Formula	Symmetry	Functional	Result
bcc indium	-	PET-OMat-S (machine-learned potential)	unit cell volume 55.32 Å³; number of atoms in the cell 2
NaGdSe2	R-3m	r2SCAN meta-GGA	unit cell volume (hexagonal axes) 312.4 Å³; number of formula units Z 3
chalcopyrite cadmium tin arsenide	-	r2SCANh	unit cell volume (16 atoms) 449.9 Å³
CdCu2HfSe2Te2	Fmm2, no. 42	DFT (PBEsol)	unit cell volume (Z = 4) 838.9 Å³; volume per atom 26.22 Å³
GeO6Sb2	P312, no. 149	r2SCAN+D4	unit cell volume 110.2 Å³; number of formula units Z 1
Hf2Pd9Hg	P4/mmm	r2SCAN meta-GGA	unit cell volume (Z = 1) 191.2 Å³
GeO6Sn2	P42/mnm, no. 136	r2SCAN meta-GGA	unit cell volume (18 atoms) 200.5 Å³
CsCl-type AgLi	-	r2SCAN meta-GGA	unit cell volume (Z = 1) 30.58 Å³